DFT results

compound & symmetry & method & result \\
\hline
tetragonal Sr$_2$BeGe$_2$O$_7$ & No. 113 & r2SCAN & unit cell volume 321.4 Å³; number of formula units Z 2 \\
monoclinic Ga$_2$AlBAs$_4$ & No. 8 & r2SCAN & unit cell volume 325.4 Å³; number of formula units Z 2 \\
orthorhombic La-Zn compound LaZn$_2$ & No. 74 & r2SCAN & unit cell volume (12 atoms) 265.4 Å³; volume per atom 22.12 Å³ \\
monoclinic Rb$_2$(NH$_2$)Cl & No. 11 & r²SCAN+rVV10 & unit cell volume (24 atoms) 468.5 Å³; volume per atom 19.52 Å³ \\
tetragonal MgLaNO & No. 123 & PBEsol & unit cell volume 60.28 Å³; number of atoms in the cell 4 \\
orthorhombic ruthenium iron silicide RuFeSi & No. 63 & SevenNet-l3i5 (machine-learned potential) & unit cell volume 148.4 Å³; number of formula units Z 4 \\
tetragonal WMoGeSi$_3$ & No. 99 & MACE-MPA-0 (machine-learned potential) & unit cell volume 83.81 Å³; number of formula units Z 1 \\
tetragonal barium manganese arsenide BaMn$_4$As$_3$ & No. 123 & r2SCAN & unit cell volume 168.9 Å³; number of formula units Z 1 \\
rhombohedral rubidium tin oxide Rb$_2$Sn$_2$O$_3$ & No. 166 & SevenNet-0+D3(BJ) (machine-learned potential) & unit cell volume (hexagonal axes, Z = 3) 483.1 Å³ \\
trigonal calcium scandium tantalum nitride CaScTaN$_3$ & No. 156 & r²SCAN+rVV10 & unit cell volume (Z = 1) 70.92 Å³; volume per atom 11.82 Å³ \\
LaZn2Ge2 & C2/m & PBEsol & unit cell volume 192.6 Å³; number of atoms in the cell 10 \\
triclinic InSeH & No. 1 & HSE06+D3(BJ) & unit cell volume (Z = 2) 140.1 Å³ \\
rhombohedral B4C & R-3m & optB86b-vdW & unit cell volume (hexagonal axes) 333.9 Å³; number of formula units Z 9 \\
monoclinic ZrSi$_5$Ge$_6$ & No. 8 & vdW-DF-cx & unit cell volume 508.9 Å³; number of atoms in the cell 24; volume per atom 21.21 Å³ \\
triclinic Co-Pd-Pt-Cu compound Co$_2$Pd$_3$Pt$_5$Cu$_6$ & No. 1 & PBEsol & unit cell volume (16 atoms) 208.8 Å³ \\
Ni5Al6 & Immm & r2SCAN & unit cell volume (Z = 2) 275.2 Å³ \\
hexagonal W-Mo-Co compound WMo$_3$Co$_4$ & No. 187 & MACE-MPA-0 (machine-learned potential) & unit cell volume 105.4 Å³; number of formula units Z 1; volume per atom 13.17 Å³ \\
HgZnS2 & P3m1 & LDA & unit cell volume 431.7 Å³; number of atoms in the cell 20 \\
trigonal hafnium zirconium nitride HfZr$_3$N$_4$ & No. 164 & r2SCAN & unit cell volume 95.84 Å³; number of formula units Z 1 \\
Sc5Pt4Hg & P4/mmm & r2SCAN & unit cell volume 184.6 Å³; number of formula units Z 1 \\
cubic In-Sn compound InSn$_3$ & No. 225 & PET-MAD-S 1.6 (machine-learned potential) & unit cell volume 424.9 Å³; number of atoms in the cell 16 \\
monoclinic silver niobium vanadium oxide Ag$_6$NbVO$_8$ & No. 5 & PET-OMat-S (machine-learned potential) & unit cell volume 506.8 Å³; number of atoms in the cell 32 \\
tetragonal palladium selenide Pd$_4$Se & No. 114 & PET-MAD-S 1.6 (machine-learned potential) & unit cell volume (10 atoms) 159.2 Å³ \\
tetragonal ordered GaSb$_{0.25}$As$_{0.5}$P$_{0.25}$ & No. 111 & PBE & unit cell volume 196.0 Å³; number of atoms in the cell 8; volume per atom 24.50 Å³ \\
K2GaCl5 & I4mm & r²SCAN+D3(BJ)-ATM & unit cell volume (Z = 2) 459.0 Å³ \\
hexagonal Pt-Al compound PtAl$_3$ & No. 187 & vdW-DF2 & unit cell volume 70.07 Å³; number of formula units Z 1 \\
K2TaNbO6 & Fm-3m & r2SCAN & unit cell volume 510.7 Å³; number of atoms in the cell 40; volume per atom 12.77 Å³ \\
trigonal Ca$_2$PF & No. 156 & r2SCAN & unit cell volume 95.44 Å³; number of atoms in the cell 4 \\
trigonal Pt-Al-Ni compound PtAlNi & No. 156 & r2SCAN & unit cell volume (Z = 2) 79.93 Å³ \\
orthorhombic AlAsS & No. 55 & r²SCAN+rVV10 & unit cell volume (Z = 8) 545.5 Å³; volume per atom 22.73 Å³ \\
orthorhombic calcium scandium oxide Ca$_2$Sc$_2$O$_5$ & No. 55 & r2SCAN & unit cell volume 447.5 Å³; number of formula units Z 4 \\
rhombohedral Sc-Ag-Ni-Zn compound Sc$_4$AgNi$_2$Zn & No. 166 & BEEF-vdW & unit cell volume (hexagonal axes, Z = 3) 429.8 Å³ \\